We ran r2SCAN on Sc6AgZn5 (space group Cmmm) and found that its ΔE_f is -0.38 eV per atom.